Calculated properties

compound	space group	system	theory	σ_uniaxial (tensile > 0) [GPa]
CdIn2SnO6	No. 146	+3% [1-100] uniaxial strain, lateral dimensions fixed	r2SCAN	7.841